Calculated properties

## TaNi2Pt in Pmn21
DFT (r2SCAN) results
unit cell volume: 106.1 Å³
number of atoms in the cell: 8